Computed values

With DFT-PBE, we obtain for tetragonal ferrous oxide (FeO) (I-4m2, tetragonal) a magnetic moment of 0.00 μB/formula unit.
Calculations on hexagonal Nd3Co11B4 (P6/mmm, hexagonal) with DFT-r2SCAN (remark: 4f moments left out) yield a magnetic moment of 9.91 μB/formula unit.
Calculations on triclinic Cu2Mg(PO4)2 (P1, triclinic) with r2SCAN+U yield a magnetic moment of 0.00 μB/formula unit.
With PBE+U, we obtain for monoclinic V4Co3AgO12 (C2/m, monoclinic) (remark: another spin order may be lower) a magnetic moment of 2.0 μB/formula unit.
With DFT-HSE06, we obtain for Mg4InPTe4 (Cmc21) a magnetic moment of 0.00 μB/formula unit.
With DFT-r2SCAN, we obtain for L21 Cu2CoSn (remark: doubtful; other calculations of this phase find no net moment) a magnetic moment of 1.48 μB/formula unit.
With DFT-r2SCAN, we obtain for tetragonal HfVCrGa4 (P4/nmm, tetragonal) a magnetic moment of 0.94 μB/formula unit.
Calculations on tetragonal GdInAl3 (I4mm, tetragonal) with HSE03 (remark: not the ground state) yield a magnetic moment of 7.39 μB/formula unit.